r2SCAN+rVV10 predicts that GaLaSe2 (P21/m) has a volume of the conventional unit cell of 197.0 Å³ and a number of atoms in the cell of 8.